Computed values

Calculations on Bi2 Sc3 Te1 in C2/m with the RPA on formation and cohesion (on r2SCAN's orbitals) yield an energy of formation from the elements within the RPA of -0.97 eV per atom and an atomisation energy per atom within the random phase approximation (RPA) of 4.14 eV per atom.
Calculations on Ti3O2 in R-3c with the RPA on formation and cohesion (on r2SCAN's orbitals) (remark: from hcp Ti) yield an energy of formation from the elements within the RPA of -2.18 eV per atom.
With the RPA on formation and cohesion (on r2SCAN's orbitals), we obtain for Ca1 S14 Si2 Y6 in P3 an energy of formation from the elements within the RPA of -1.98 eV per atom and an atomisation energy per atom within the random phase approximation (RPA) of 5.22 eV per atom.